First-principles data

formula  symmetry  case  functional  result
HfAgAuIn  F-43m  -  r2SCAN  ⟨V_Bader⟩(Hf) 14.5 Å3; ⟨V_Bader⟩(Ag) 19.8 Å3; ⟨V_Bader⟩(Au) 23.7 Å3; ⟨V_Bader⟩(In) 18.0 Å3
P4/nmm Bi₂OS₂(001)/Pm-3m SrTiO₃(100) interface  -  -  r²SCAN+rVV10  interface separation energy 1.19 J/m^2; shortest interfacial contact distance 2.62 angstrom; interface dipole potential 0.256 eV
Sc6Co5Al7  P63/mcm  -  r2SCAN  cell volume per atom 15.6 Å³/atom
Li₅Tl₂  R-3m  neutral Li vacancy (V_Li), 3a position, fractional coordinates 0, 0, 0, lithium-rich environment  r2SCAN  defect formation enthalpy ΔHf 0.77 eV